Simulation summary

Calculations on ScIn2AlN4 [Cmmm] with PBEsol (remark: doubtful: two programs disagree under PBEsol) yield a hole mass (harmonic mean over directions) of 0.591 m_e. Calculations on the (110) surface of Mn2CoAl [P4mm] (8.0 Å film) with PBEsol (remark: doubtful) yield a work function of 4.87 eV.